{"formula": "Na₂Si", "sg": "No. 227", "xc": "DFT-r2SCAN", "total moment μ_tot [μB per formula unit]": 0.00}
{"formula": "OH₂I₂Cl", "sg": "No. 5", "xc": "r2SCAN+D4", "total moment μ_tot [μB per formula unit]": 0.00}
{"formula": "LiAsH₂", "sg": "No. 113", "xc": "DFT-r2SCAN", "total moment μ_tot [μB per formula unit]": 0.00}
{"formula": "ScHf3Co2", "sg": "Fd-3m", "xc": "DFT-r2SCAN", "total moment μ_tot [μB per formula unit]": 0.00}
{"formula": "VNb₂O₆", "sg": "No. 12", "xc": "LDA+U", "remark": "another spin order may be lower", "total moment μ_tot [μB per formula unit]": 3.00}
{"formula": "SnIn₆Pt₂Ce", "sg": "No. 139", "xc": "r2SCAN+rVV10", "total moment μ_tot [μB per formula unit]": 0.00}
{"formula": "PdFe₂Cr", "sg": "No. 225", "xc": "vdW-DF-C09", "remark": "not the ground state; doubtful", "total moment μ_tot [μB per formula unit]": 3.31}
{"formula": "Ba(OH)₂·3H₂O", "sg": "No. 62", "xc": "DFT-r2SCAN", "total moment μ_tot [μB per formula unit]": 0.00}